InSiSe₃ in P-31m, #162, CB electrons | HSE06 with spin–orbit coupling | Seebeck coefficient at 600 K (doping 1e+18 per cm³) -349 μV/K | Seebeck coefficient at 600 K (doping 1e+19 per cm³) -169 μV/K | Seebeck coefficient at 600 K (doping 1e+20 per cm³) -96 μV/K
barium zinc tungstate (Ba₂ZnWO₆) in Fm-3m, #225, holes in the valence band | HSE06 with spin–orbit coupling | Seebeck coefficient at 600 K (doping 1e+18 per cm³) 850 μV/K | Seebeck coefficient at 600 K (doping 1e+19 per cm³) 652 μV/K | Seebeck coefficient at 600 K (doping 1e+20 per cm³) 454 μV/K | Seebeck coefficient at 600 K (doping 1e+21 per cm³) 257 μV/K
MgCdTe2 in P-4m2, holes | r2SCAN with spin–orbit coupling | Seebeck coefficient at 600 K (doping 1e+18 per cm³) 609 μV/K | Seebeck coefficient at 600 K (doping 1e+19 per cm³) 412 μV/K | Seebeck coefficient at 600 K (doping 1e+20 per cm³) 222 μV/K | Seebeck coefficient at 600 K (doping 1e+21 per cm³) 83 μV/K
Sr2MgBi2 in Cmc21, electrons | r2SCAN with spin–orbit coupling (remark: The undoped crystal's own electrons and holes change the coefficient by 10 μV/K or more up to 10¹⁸ per cm³ at 600 K and up to 10¹⁹ at 900 K, and the second set's often at heavier doping and lower temperature too. Those values hang on the gap, and on giving electrons and holes the same relaxation time. r2SCAN usually makes a gap too narrow. HSE06 gives these bands a gap of 0.47 eV) | Seebeck coefficient at 600 K (doping 1e+18 per cm³) -466 μV/K | Seebeck coefficient at 600 K (doping 1e+19 per cm³) -285 μV/K | Seebeck coefficient at 600 K (doping 1e+20 per cm³) -114 μV/K | Seebeck coefficient at 600 K (doping 1e+21 per cm³) -51 μV/K
Ag₃Bi₃TiS₈ in R-3m, #166, CB electrons | r2SCAN with spin–orbit coupling (remark: The undoped crystal's own electrons and holes change the coefficient by 10 μV/K or more up to 10¹⁹ per cm³ at 600 K and up to 10²⁰ at 900 K, and the second set's often at heavier doping and lower temperature too. Those values, of which some even have their sign reversed, hang on the gap, and on giving electrons and holes the same relaxation time. r2SCAN usually makes a gap too narrow. HSE06 gives these bands a gap of 0.89 eV) | Seebeck coefficient at 600 K (doping 1e+18 per cm³) 273 μV/K | Seebeck coefficient at 600 K (doping 1e+19 per cm³) -461 μV/K | Seebeck coefficient at 600 K (doping 1e+20 per cm³) -405 μV/K | Seebeck coefficient at 600 K (doping 1e+21 per cm³) -208 μV/K
β-SrGe(PO₄)₂, holes in the valence band | HSE06 with spin–orbit coupling | Seebeck coefficient at 600 K (doping 1e+18 per cm³) 740 μV/K | Seebeck coefficient at 600 K (doping 1e+19 per cm³) 542 μV/K | Seebeck coefficient at 600 K (doping 1e+20 per cm³) 344 μV/K | Seebeck coefficient at 600 K (doping 1e+21 per cm³) 154 μV/K
Ba₂Ta₆O₁₅(TeO₃)₂ in C2/m, #12, holes in the valence band | HSE06 with spin–orbit coupling | Seebeck coefficient at 600 K (doping 1e+18 per cm³) 781 μV/K | Seebeck coefficient at 600 K (doping 1e+19 per cm³) 583 μV/K | Seebeck coefficient at 600 K (doping 1e+20 per cm³) 385 μV/K | Seebeck coefficient at 600 K (doping 1e+21 per cm³) 192 μV/K
Na₂CdSnS₄ in I-4, #82, holes in the valence band | HSE06 with spin–orbit coupling | Seebeck coefficient at 600 K (doping 1e+18 per cm³) 618 μV/K | Seebeck coefficient at 600 K (doping 1e+19 per cm³) 422 μV/K | Seebeck coefficient at 600 K (doping 1e+20 per cm³) 239 μV/K | Seebeck coefficient at 600 K (doping 1e+21 per cm³) 112 μV/K
MgSn2F6 in P21/c, electrons | r2SCAN with spin–orbit coupling | Seebeck coefficient at 600 K (doping 1e+18 per cm³) -662 μV/K | Seebeck coefficient at 600 K (doping 1e+19 per cm³) -464 μV/K | Seebeck coefficient at 600 K (doping 1e+20 per cm³) -271 μV/K | Seebeck coefficient at 600 K (doping 1e+21 per cm³) -106 μV/K
NaHoSe₂ in R-3m, #166, holes in the valence band | HSE06 | Seebeck coefficient at 600 K (doping 1e+18 per cm³) 650 μV/K | Seebeck coefficient at 600 K (doping 1e+19 per cm³) 453 μV/K | Seebeck coefficient at 600 K (doping 1e+20 per cm³) 264 μV/K | Seebeck coefficient at 600 K (doping 1e+21 per cm³) 114 μV/K
LiMo2O5(AsO4) in Pmmn, electrons | r2SCAN with spin–orbit coupling | Seebeck coefficient at 600 K (doping 1e+18 per cm³) -737 μV/K | Seebeck coefficient at 600 K (doping 1e+19 per cm³) -539 μV/K | Seebeck coefficient at 600 K (doping 1e+20 per cm³) -341 μV/K | Seebeck coefficient at 600 K (doping 1e+21 per cm³) -149 μV/K
Pr2O2Se in P-3m1, holes | HSE06 | Seebeck coefficient at 600 K (doping 1e+18 per cm³) 661 μV/K | Seebeck coefficient at 600 K (doping 1e+19 per cm³) 463 μV/K | Seebeck coefficient at 600 K (doping 1e+20 per cm³) 268 μV/K | Seebeck coefficient at 600 K (doping 1e+21 per cm³) 92 μV/K